{"compound": "Er3BeCrS7", "space_group": "P63", "system": "at 300 K", "method": "r²SCAN", "median heat-carrier MFP [nm]": 28, "median speed of heat-carrying phonons [km s⁻¹]": 2.4, "median lifetime of heat-carrying phonons [ps]": 10}
{"compound": "WO3", "space_group": "P-42_1m", "system": "biaxially strained by +1.5% in the (001) plane", "method": "GGA-PBEsol", "lattice parameter along the a axis [Å]": 7.689, "cell length c [Å]": 3.794, "ρ_calc [g/cm³]": 6.867, "(001) out-of-plane strain [%]": -2.110, "lab value": "unstrained WO3 (monoclinic, P21/c): density = 7.2 g/cm³"}
{"compound": "NdCrOSe2", "space_group": "C2/m", "method": "r²SCAN", "remark": "without LO-TO splitting", "highest-frequency Γ mode without LO–TO splitting [cm⁻¹]": 515}
{"compound": "InAl3N2P2", "space_group": "P3m1", "method": "RPA@r2SCAN", "enthalpy of formation [eV/atom]": -0.55}